DFT results

According to MACE-MPA-0 (machine-learned potential), tetragonal Au<sub>2</sub>InGaS<sub>4</sub> (space group I-4) (remark: without LO-TO splitting) has a highest zone-center phonon frequency of 296 cm⁻¹.
At the rVV10 level, rhombohedral HfSn<sub>2</sub>S<sub>6</sub> (space group R-3) (P = 1 GPa) (remark: without LO-TO splitting) shows a highest zone-center phonon frequency of 317 cm⁻¹.
According to MACE-MPA-0 (machine-learned potential), rhombohedral SmScP<sub>2</sub> (space group R-3m) (remark: without LO-TO splitting) has a highest zone-center phonon frequency of 309 cm⁻¹.
At the DFT-r2SCAN level, orthorhombic CaNb<sub>2</sub>O<sub>4</sub> (space group Pbcm) (remark: without LO-TO splitting) shows a highest zone-center phonon frequency of 708 cm⁻¹.
At the DFT-r2SCAN level, orthorhombic Li<sub>4</sub>CuNBrCl (space group Imm2) (+1% biaxial strain parallel to (010), zero out-of-plane strain) (remark: without LO-TO splitting) shows a highest zone-center phonon frequency of 722 cm⁻¹.
At the DFT-PBEsol level, orthorhombic Sr<sub>2</sub>Bi<sub>2</sub>O<sub>7</sub> (space group Imma) (remark: without LO-TO splitting) shows a highest zone-center phonon frequency of 657 cm⁻¹.
According to DFT-r2SCAN, orthorhombic Mg<sub>2</sub>Pd<sub>2</sub>Sn (space group Immm) (remark: without LO-TO splitting) has a highest zone-center phonon frequency of 295 cm⁻¹.
At the DFT-r2SCAN level, trigonal Rb<sub>2</sub>NaAlF<sub>6</sub> (space group P-3m1) (remark: without LO-TO splitting) shows a highest zone-center phonon frequency of 611 cm⁻¹.
According to DFT-r2SCAN, monoclinic Na<sub>3</sub>Sc(BO<sub>3</sub>)<sub>2</sub> (space group P2<sub>1</sub>/c) (remark: without LO-TO splitting) has a highest zone-center phonon frequency of 1396 cm⁻¹.
At the DFT-r2SCAN level, Dion–Jacobson CsNdTa<sub>2</sub>O<sub>7</sub> (space group P4/mmm) (remark: has imaginary modes; without LO-TO splitting) shows a highest zone-center phonon frequency of 925 cm⁻¹.
According to DFT-PBEsol, orthorhombic ZrPtPd<sub>2</sub> (space group Cmcm) (remark: without LO-TO splitting) has a highest zone-center phonon frequency of 207 cm⁻¹.
At the DFT-PBEsol level, cubic K<sub>2</sub>YO<sub>6</sub>I (space group Fm-3m) (+3% (001) biaxial strain) (remark: without LO-TO splitting) shows a highest zone-center phonon frequency of 746 cm⁻¹.
At the DFT-PBEsol level, Ni3Ge (space group P63/mmc) (+2.4% uniaxial strain along [1-100], other dimensions held) (remark: without LO-TO splitting) shows a highest zone-center phonon frequency of 296 cm⁻¹.
At the DFT-PBEsol level, hexagonal WCoGe (space group P6<sub>3</sub>mc) (remark: without LO-TO splitting) shows a highest zone-center phonon frequency of 286 cm⁻¹.
According to r²SCAN+rVV10, orthorhombic AlOCl (space group Pmmn) (remark: without LO-TO splitting) has a highest zone-center phonon frequency of 819 cm⁻¹.
According to r²SCAN+U, SrMnF5 (space group C2/c) (remark: without LO-TO splitting) has a highest zone-center phonon frequency of 630 cm⁻¹.
At the DFT-r2SCAN level, Cu2HgPbS4 (space group I-42m) (+2% biaxial strain in the (001) plane) (remark: without LO-TO splitting) shows a highest zone-center phonon frequency of 293 cm⁻¹.
At the DFT-PBEsol level, rhombohedral MgFeF<sub>6</sub> (space group R-3) (+1.6% (0001) biaxial strain) (remark: without LO-TO splitting) shows a highest zone-center phonon frequency of 616 cm⁻¹.
At the PBE0-1/3 level, wurtz-stannite Ag<sub>2</sub>CdSiS<sub>4</sub> (sheared by +3.6% between the [010] and [100] axes) (remark: without LO-TO splitting) shows a highest zone-center phonon frequency of 540 cm⁻¹.
According to DFT-r2SCAN, orthorhombic HgBeSe<sub>2</sub> (space group Pna2<sub>1</sub>) (remark: without LO-TO splitting) has a highest zone-center phonon frequency of 498 cm⁻¹.
At the rVV10 level, monoclinic Zr<sub>2</sub>TaS<sub>6</sub> (space group C2/m) (remark: without LO-TO splitting) shows a highest zone-center phonon frequency of 336 cm⁻¹.
At the PET-OMAD-S (machine-learned potential) level, NiTi (space group P21/m) (+2% uniaxial strain along [100]) (remark: without LO-TO splitting) shows a highest zone-center phonon frequency of 259 cm⁻¹.
At the GFN1-xTB (tight binding) level, InAlP2 (space group I-42d) (-3% biaxial strain in the (001) plane) (remark: without LO-TO splitting) shows a highest zone-center phonon frequency of 429 cm⁻¹.